First-principles data

Hf(0001)–1L SnSe interface
functional: r2SCAN+rVV10
remark: the sheet didn't stay whole
energy per unit area to separate the interface into unrelaxed slabs: 4.299 J/m2
work function Φ of the contact: 4.547 eV
vacuum level shift on adding the 2D layer: 0.023 eV

Ta2Ni3Se8 [Pbam]
functional: DFT-r2SCAN
bulk/shear modulus ratio: 1.29
v_l: 3.08 km s⁻¹
shear-wave speed c_s: 1.90 km s⁻¹
average sound speed v_avg: 2.09 km s⁻¹
Θ_D: 224 K
κ_min: 0.49 W m⁻¹ K⁻¹